{"compound": "Na2PaCl6", "space_group": "P42/mnm", "method": "r2SCAN+rVV10 shifted to the HSE06 gap", "direct absorption onset at α = 1 μm⁻¹ [eV]": 4.87, "calculated blueshift of the absorption onset from the bandgap [eV]": 1.42, "direct absorption onset at α = 10 μm⁻¹ [eV]": 6.64, "absorption coefficient at 589 nm from direct transitions [per μm]": 0.00, "maximum theoretical PV efficiency for a 0.5-micrometer-thick absorber (direct absorption only) [%]": 0.2}
{"compound": "YZrRh", "space_group": "P-62m", "method": "DFT (r2SCAN)", "average Y Bader charge [e]": 1.53, "average Zr Bader charge [e]": 1.03, "average Rh Bader charge [e]": -2.57}
{"compound": "MnRh", "space_group": "Cmmm", "method": "DFT (r2SCAN)", "energy width ΔE of the hyperbolic window [eV]": 0.00, "mean imaginary part of the interband dielectric function from 800 to 2500 nm": 47}
{"compound": "NaLaGa4S8", "space_group": "Fddd", "system": "Mg incorporated on the Ga sublattice (Mg_Ga), Wyckoff position 32h (0.09, 0.3, 0.25)", "method": "r2SCAN with HSE06 band edges", "E(0/-1) - E_VBM [eV]": 0.66, "E_CBM - E(0/-1) [eV]": 2.57}
{"compound": "crystalline AuMo/ZrO2, with 4.5 interfacial O atoms per nm²", "method": "r2SCAN with HSE06 band edges", "remark": "a learned potential made the glass; doubtful", "hole barrier height [eV]": 2.856}
{"compound": "Y3Ag4Zn2", "space_group": "Amm2", "method": "DFT (r2SCAN)", "Fermi-level DOS projected onto Y 4d orbitals (per eV per Y atom)": 1.19, "Fermi-level DOS projected onto Ag 4d orbitals (per eV per Ag atom)": 0.048, "Fermi-level DOS projected onto Zn 3d orbitals (per eV per Zn atom)": 0.008}
{"compound": "La2CoPtO6", "space_group": "R-3", "method": "r2SCAN+U", "shear modulus [GPa]": 56.8, "Young's modulus [GPa]": 154, "Poisson coefficient": 0.35, "crystal density [g/cc]": 8.32, "bulk modulus B [GPa]": 170, "universal anisotropy factor AU": 0.41}
{"compound": "DyZn5(11-20) slab", "space_group": "P6/mmm", "method": "DFT (r2SCAN)", "electron work function [eV]": 4.26}
{"compound": "Ca5Ag", "space_group": "C2/m", "method": "DFT (r2SCAN)", "first-neighbor distance r(Ca–Ag) [Å]": 3.08, "shortest Ca–Ca bond length [Å]": 3.67}
{"compound": "Ni2Pd2GeSi", "space_group": "P4mm", "system": "superlattice with 1/1 periodicity", "method": "DFT (PBEsol)", "average DOS within approximately ±0.4 eV of the Fermi level [states/eV per atom]": 0.465}
{"compound": "Ti2MnNi2Al5", "space_group": "P4/mbm", "method": "DFT (r2SCAN)", "average Ti Bader charge [e]": 1.30, "average Mn Bader charge [e]": -0.26, "average Ni Bader charge [e]": -3.09, "average Al Bader charge [e]": 0.77}
{"compound": "Sc2Ti2SbAs", "space_group": "I4mm", "method": "DFT (r2SCAN)", "first-neighbor distance r(Ti–As) [Å]": 2.75, "first-neighbor distance r(Sc–As) [Å]": 2.80, "first-neighbor distance r(Sc–Sb) [Å]": 2.87}
{"compound": "Ba2NiIr", "space_group": "R3m", "method": "r2SCAN+rVV10", "electronic density of states at the Fermi level N(EF) [per eV per atom]": 0.36}
{"compound": "silicon aluminum oxynitride glass (Al/(Si+Al) = 0.24, N/(N+O) = 0.72)", "method": "DFT (r2SCAN)", "remark": "a learned potential made the glass", "dielectric constant κ (static)": 8.414}
{"compound": "TaRu(111) [P4/mmm]/Bi2Te3(0001) [R-3m] junction", "method": "r2SCAN+rVV10", "closest atomic contact across the interface [Å]": 2.83}
{"compound": "NaHg2GaF8", "space_group": "P2/m", "method": "r2SCAN shifted to the HSE06 gap", "direct absorption onset at α = 1 μm⁻¹ [eV]": 4.65, "calculated blueshift of the absorption onset from the bandgap [eV]": 0.78, "direct absorption onset at α = 10 μm⁻¹ [eV]": 5.81, "absorption coefficient at 589 nm from direct transitions [per μm]": 0.00, "maximum theoretical PV efficiency for a 0.5-micrometer-thick absorber (direct absorption only) [%]": 0.0}
{"compound": "SnGeSeTe", "space_group": "R3m", "system": "+2% biaxial strain in the (10-10) plane", "method": "hybrid DFT (HSE06)", "mean atomic volume [Å^3/atom]": 28.4}
{"compound": "Ba2SrIn2As4", "space_group": "C2/m", "system": "biaxially strained by +1.6% in the (001) plane", "method": "Hartree-Fock", "calculated minimum vertical band gap [eV]": 5.627}
{"compound": "EuCdB5O10", "space_group": "P21/c", "system": "600 K", "method": "DFT (r2SCAN)", "intragranular κ_lat along the a axis (grain size 100 nm) [W m⁻¹ K⁻¹]": 1.8, "intragranular κ_lat along the b axis (grain size 100 nm) [W m⁻¹ K⁻¹]": 1.8, "c-axis lattice thermal conductivity of a single 100 nm grain [W m⁻¹ K⁻¹]": 1.4}
{"compound": "Cu2HgSnSSe3", "space_group": "Amm2", "method": "PET-OMat-S (machine-learned potential)", "polycrystalline transverse sound velocity [km/s]": 1.680, "elastic Debye temperature θD [K]": 193.0}
{"compound": "La2SiO4Te", "space_group": "Pbcm", "method": "DFT (r2SCAN)", "mh* along b [m₀]": 0.37, "effective mass of holes in the a direction [m₀]": 4.9, "mh* (∥ c) [m₀]": 6.0}
{"compound": "SrCa2BiN", "space_group": "P4/mmm", "method": "r2SCAN+rVV10", "bulk modulus K [GPa]": 57}
{"compound": "Sb2AsS2", "space_group": "C2/m", "system": "at 3 GPa", "method": "r2SCAN+D3(BJ)", "lowest optical phonon frequency at Γ (imaginary shown as negative) [cm-1]": 38.65}
{"compound": "C15H13N5O", "space_group": "P-1", "method": "r2SCAN+rVV10", "me* (DOS) [m₀]": 10, "effective conduction band density of states (300 K) [cm^-3]": 8.2e+20, "splitting between the lowest and second-lowest conduction bands [eV]": 0.02, "effective mass of a hole (m*h) [m₀]": 20, "mdh* [m₀]": 11, "effective density of states in the valence band at room temperature [cm^-3]": 8.6e+20}
{"compound": "BaCuAgAs2", "space_group": "I-4m2", "method": "DFT (r2SCAN)", "unscreened plasma energy of the conduction electrons [eV]": 2.63, "minimum Drude plasma frequency over polarization directions [eV]": 2.55, "lowest volume plasmon energy Ep [eV]": 12.73, "fraction of incident sunlight absorbed by an opaque specimen [%]": 56, "energy width ΔE of the hyperbolic window [eV]": 0.00}
{"compound": "Hf2ZrSn", "space_group": "P4/mmm", "method": "DFT (r2SCAN)", "perceptual lightness L*": 75, "colour parameter a*": 6, "yellowness (b*)": -2, "CIELAB chroma C*": 6}
{"compound": "CuIn2Bi", "space_group": "R3m", "system": "biaxially strained by +2.4% in the (0001) plane", "method": "hybrid DFT (HSE06)", "calculated electronic band gap [eV]": 0.00}
{"compound": "Zr5Pd9P7(011) slab", "space_group": "Amm2", "system": "terminated by Zr (out of ZrPdP), with Pd beneath and, on the other side, Zr-terminated, with PdP (out of ZrPdP) and P beneath", "method": "DFT (r2SCAN)", "average surface energy [J/m2]": 1.52, "mean direction-averaged surface stress (tensile positive) [N/m]": 1.8}
{"compound": "LiUO2(BO3)", "space_group": "P21/c", "method": "DFT (r2SCAN)", "Li-projected ⟨ωph⟩ [cm-1]": 351, "U-projected ⟨ωph⟩ [cm-1]": 151, "B-projected ⟨ωph⟩ [cm-1]": 879, "O-projected ⟨ωph⟩ [cm-1]": 449}
{"compound": "orthorhombic elemental iodine", "method": "r2SCAN+rVV10", "me* (DOS) [m₀]": 3.3, "effective conduction band density of states (300 K) [cm^-3]": 1.5e+20, "splitting between the lowest and second-lowest conduction bands [eV]": 0.31, "effective mass of a hole (m*h) [m₀]": 0.39, "mdh* [m₀]": 3.8, "effective density of states in the valence band at room temperature [cm^-3]": 1.9e+20}
{"compound": "Zn(NH3)CO3", "space_group": "Pna21", "method": "r2SCAN+rVV10", "root-mean-square displacement of Zn along one axis at 298 K [Å]": 0.143, "root-mean-square displacement of C along one axis at 298 K [Å]": 0.130, "root-mean-square displacement of O along one axis at 298 K [Å]": 0.158, "root-mean-square displacement of N along one axis at 298 K [Å]": 0.164, "root-mean-square displacement of H along one axis at 298 K [Å]": 0.236}
{"compound": "K2GeAs2", "space_group": "Ibam", "system": "interstitial As, in the growth that favours it most", "method": "r2SCAN+rVV10 with HSE06 band edges", "midgap formation energy [eV]": 1.05}